{"compound": "AcZr2F11", "space_group": "Ibam", "method": "r2SCAN", "average volume per atom [Å³/atom]": 16}
{"compound": "Ti2Rh5Si (titanium rhodium silicide)", "space_group": "Pbam", "method": "r2SCAN", "minimum Rh–Si interatomic distance [Å]": 2.45, "minimum Ti–Rh interatomic distance [Å]": 2.58}